DFT results

## CuAl2-type Ta$_{2}$Ni
PET-OMat-S (machine-learned potential) results
volume of the conventional unit cell: 187.5 Å³
number of formula units Z: 4

## CsLiF$_{2}$ in C2/c, #15
r2SCAN results
volume of the conventional unit cell: 566.1 Å³
number of formula units Z: 8

## Ge3Si in P63mc
PBE results
volume of the conventional unit cell: 182.5 Å³
number of atoms in the cell: 8

## SnZnTe$_{2}$ in R$\bar{3}$m, #166
PBEsol results
volume of the conventional unit cell (hexagonal axes, Z = 3): 326.6 Å³

## Pd4GeSi3 in Pm
PBE results
volume of the conventional unit cell: 124.1 Å³
number of atoms in the cell: 8
volume per atom: 15.52 Å³

## CuO in I4$_{1}$/a, #88
r2SCAN results
volume of the conventional unit cell: 320.8 Å³
number of atoms in the cell: 32

## InBPAs in Pmn2$_{1}$, #31
PBEsol results
volume of the conventional unit cell (8 atoms): 149.4 Å³

## PbSi$_{3}$ in P3m1, #156
PET-MAD-S 1.6 (machine-learned potential) results
volume of the conventional unit cell: 99.38 Å³
number of formula units Z: 1
volume per atom: 24.85 Å³